Computed values

With PBEsol+DMFT, we obtain for Mo2 Ta2 V1 in R-3m a Sommerfeld coefficient of 10.620 mJ/(mol K²). With r²SCAN, harmonic, at constant volume, we obtain for Ba3 In2 O6 in I4/mmm a constant-volume heat capacity at 298 K (r2SCAN, harmonic approximation) of 240 J/(mol K). Calculations on SrPdGa4 in Cmcm with DFT-r2SCAN yield an energy above the ground-state hull of 90 meV per atom, a cohesion energy of 3.37 eV atom⁻¹, a total density of states (TDOS) at E$_{F}$ of 0.33 per eV per atom, an unenhanced Sommerfeld coefficient γ of 4.62 mJ/(mol K²) and a mass density of 6.67 g cm⁻³. Calculations on Cu3 Ga1 La2 Sn4 in P-4m2 with DFT-r2SCAN yield an energy above the ground-state hull of 32 meV per atom, a cohesion energy of 4.02 eV atom⁻¹, a total density of states (TDOS) at E$_{F}$ of 0.24 per eV per atom, an unenhanced Sommerfeld coefficient γ of 5.7 mJ/(mol K²), a mass density of 7.61 g cm⁻³ and a formation enthalpy with spin-orbit coupling of -0.481 eV atom⁻¹. With PBEsol+DMFT, we obtain for C1 Nb1 Ta1 in Fmmm a Sommerfeld coefficient of 3.171 mJ/(mol K²). With PBEsol+DMFT, we obtain for Cr1 Ir3 in Pm-3m ([110]–[001] shear strain: +2.25%) a Sommerfeld coefficient of 16.320 mJ/(mol K²). Calculations on O6 Ra2 Re1 Sc1 in Fm-3m with DFT-r2SCAN yield an energy above the ground-state hull of 0.0 meV per atom, a cohesion energy of 6.00 eV atom⁻¹, a total density of states (TDOS) at E$_{F}$ of 0.41 per eV per atom, an unenhanced Sommerfeld coefficient γ of 9.7 mJ/(mol K²), a mass density of 9.17 g cm⁻³ and a formation enthalpy with spin-orbit coupling of -2.842 eV atom⁻¹. With r²SCAN+U, we obtain for Cr1 O9 Sr3 Ta2 in P-3m1 an energy above the ground-state hull of 46 meV per atom, a total density of states (TDOS) at E$_{F}$ of 0.12 per eV per atom, an unenhanced Sommerfeld coefficient γ of 4.3 mJ/(mol K²), a mass density of 7.23 g cm⁻³ and a formation enthalpy with spin-orbit coupling of -3.204 eV atom⁻¹.